Calculated properties

At the PET-OMat-S (machine-learned potential) level, Rh4PAs [R-3m] shows a unit cell volume (hexagonal axes, 18 atoms) of 269.4 Å³ and a volume per atom of 14.97 Å³.